DFT results

WMoTe4 (P-6m2), (10-13) surface by r2SCAN+rVV10 (remark: may be polar) => surface energy 0.78 J/m^2
Rh1 Sn1 Tb1(101̄0) (P6̄2m, hexagonal) by r²SCAN => surface energy 1.39 J/m^2
(C₂H₆)(CH₄)(HCl)₂(PCl₂F) (P1, triclinic), (101̄) face by r2SCAN+rVV10 => surface energy 0.10 J/m^2
Bi2 Ca1 O5(011) (Pbca, orthorhombic) by r2SCAN+rVV10 (remark: may be polar) => surface energy 0.98 J/m^2
C2 Hf1 Nb1(0001) (R3̄m, rhombohedral), terminated by half a layer of Nb over C by r²SCAN => surface energy 3.91 J/m^2
Ag1 Hf2(101) (I4/mmm, tetragonal), terminated by half a layer of Ag over Hf by r²SCAN => surface energy 2.07 J/m^2
Ni3B (Pnma), (011) surface, no spin by r²SCAN => surface energy 2.49 J/m^2
Y3CuGeSe7 (P63), (10-12) surface by r²SCAN => surface energy 0.61 J/m^2
BaZn2Sb2 (Pnma), (012) surface by GGA-PBEsol => surface energy 0.55 J/m^2
Nb1 Si1 Zr1(110) (Pnma, orthorhombic) by r²SCAN => surface energy 2.35 J/m^2
Bi4 Sn1 Te7(0001) (P3̄m1, trigonal) by r2SCAN+rVV10 => surface energy 0.16 J/m^2
Ge1 I1 P1 Sn4(100) (I4̄, tetragonal) by r²SCAN => surface energy 0.26 J/m^2
beta-TiCu₃(011) by r²SCAN => surface energy 2.01 J/m^2
B2 In1 O6 Tm1(112̄6) (R3̄, rhombohedral) by r²SCAN (remark: perhaps lowered by a distortion) => surface energy 1.16 J/m^2
Fe5Al6 (Immm), (114) surface by r2SCAN+rVV10 => surface energy 2.12 J/m^2
Pd4 Sb4 Sr3(411) (Immm, orthorhombic) by r²SCAN => surface energy 0.66 J/m^2